First-principles data

BaSrSb [P4/nmm, #129]; r2SCAN+rVV10; bulk elastic modulus 29 GPa
InTe [Fm-3m], +4.5% shear strain between [001] and [110]; DFT (PBEsol) (remark: without LO-TO splitting); top zone-centre optical mode 91 1/cm
cubic double perovskite Sr₂AlSbO₆; r2SCAN meta-GGA; incompressibility 177 GPa
PuI₃ (plutonium triiodide) [Cmcm, #63]; r2SCAN+rVV10; Pu magnetic moment 4.93 μ_B
ZrV₄Mo₃ [P4/mmm, #123]; PET-OMat-S (machine-learned potential); minimum optical phonon frequency ω_min at the Γ point (imaginary modes negative) 111.2 1/cm
RbLi₂CeI₆ [R3, #146]; r2SCAN+U; Rb-site Vzz 1.71 ×10²¹ V/m²; Rb-site field-gradient asymmetry parameter 0.00; Rb quadrupolar coupling constant CQ (absolute value) 5.51 MHz; highest pure quadrupole resonance frequency of rubidium 2.75 MHz
CaTiTeO₆ [P312, #149], Te_Ti center; r2SCAN with HSE06 band edges (remark: further charges may be stable); ε(2+/0) − Ev 3.01 eV; Ec − ε(2+/0) 1.29 eV
Ba₂CaSn₂Sb₄ [C2/m, #12]; r2SCAN+rVV10; ħω_p 2.71 eV; vF,rms 5.45 ×10⁵ m/s; ρλ 41.7 ×10⁻¹⁶ Ω m²; ħω_p,min 1.47 eV; plasma frequency along the direction where it is highest 3.34 eV; best-axis ρλ 29.2 ×10⁻¹⁶ Ω m²
Cs₂NaVCl₆ [Fm-3m, #225]; r2SCAN+U+rVV10; single-axis rms displacement u_rms (Cs, 0 K) 0.049 angstrom; single-axis rms displacement u_rms (Na, 0 K) 0.070 angstrom; single-axis rms displacement u_rms (V, 0 K) 0.045 angstrom; single-axis rms displacement u_rms (Cl, 0 K) 0.063 angstrom
Ta₄GeC₂As [P-6m2, #187]; r2SCAN meta-GGA; ħω_p 4.31 eV; vF,rms 6.60 ×10⁵ m/s; ρλ 18.9 ×10⁻¹⁶ Ω m²; ħω_p,min 4.13 eV; plasma frequency along the direction where it is highest 4.63 eV; best-axis ρλ 16.2 ×10⁻¹⁶ Ω m²
AlBN₂ [R3m, #160], under +2.25% shear between [1-100] and [0001]; SevenNet-0 (machine-learned potential); strain energy 1.278 meV per atom; shearing stress 2.215 GPa
MgGeO3 [Pmma]; rev-vdW-DF2 (remark: doubtful); minimum optical phonon frequency ω_min at the Γ point (imaginary modes negative) -62.41 1/cm